rVV10 predicts that Au substituting for Hg in HgCN2 (space group P21/c) (1 in 8) (remark: doubtful) has a net magnetic moment of the simulation cell (spin only) of 0.332 Bohr magnetons and a maximum site-projected spin moment of 0.044 Bohr magnetons.
DFT-r2SCAN predicts that Gd_i⁰ in CsGdTe4 (space group P4/nbm, tetragonal) (cell size N_atoms = 24) (remark: doubtful) has a net magnetic moment of the simulation cell (spin only) of 34.89 Bohr magnetons and a maximum site-projected spin moment of 7.103 Bohr magnetons.
r²SCAN+rVV10 predicts that Pb_In in AlInLi2Se4 (space group I-42m, tetragonal) (1 in every 4 substituted) (remark: doubtful) has a net magnetic moment of the simulation cell (spin only) of 0.067 Bohr magnetons and a maximum site-projected spin moment of 0.009 Bohr magnetons.
DFT-r2SCAN gives Se substituting for Cl in a sheet of CoO8Cl2 (1 in 6) a net magnetic moment of the simulation cell (spin only) of 10 Bohr magnetons and a maximum site-projected spin moment of 2.758 Bohr magnetons.
r²SCAN+D4 gives As_S (site 3 of 3) in a sheet of In2S3 (1 in every 12 substituted) a net magnetic moment of the simulation cell (spin only) of 1 Bohr magnetons and a maximum site-projected spin moment of 0.502 Bohr magnetons.
DFT-r2SCAN gives a neutral Cd vacancy in a sheet of CdCl2 (36-atom cell) a net magnetic moment of the simulation cell (spin only) of 2 Bohr magnetons and a maximum site-projected spin moment of 0.209 Bohr magnetons.
rev-vdW-DF2 predicts that a neutral Se vacancy in Hf2ZrS4Se2 (space group P-3m1) (36-atom cell) (remark: doubtful: the moment doesn't fit the electron count, so bands are partly filled on this k-mesh) has a net magnetic moment of the simulation cell (spin only) of 1.762 Bohr magnetons and a maximum site-projected spin moment of 0.246 Bohr magnetons.
AK13 gives vanadium substituting for Sn in chalcopyrite-type Sb2SnZn (1 in every 8 substituted) (remark: doubtful: the moment doesn't fit the electron count, so bands are partly filled on this k-mesh) a net magnetic moment of the simulation cell (spin only) of 1.75 Bohr magnetons and a maximum site-projected spin moment of 2.364 Bohr magnetons.
rev-vdW-DF2 gives Re_Ge in As2Ge2Te5 (space group P-3m1, trigonal) (12.5% Re doping) (remark: doubtful: the moment doesn't fit the electron count, so bands are partly filled on this k-mesh) a net magnetic moment of the simulation cell (spin only) of 1.221 Bohr magnetons and a maximum site-projected spin moment of 0.633 Bohr magnetons.
DFT (LDA) predicts that B_Ge (site 1 of 3) in CaGe2O5 (space group P-1, triclinic) (1 in every 8 substituted) has a net magnetic moment of the simulation cell (spin only) of 1 Bohr magnetons and a maximum site-projected spin moment of 0.512 Bohr magnetons.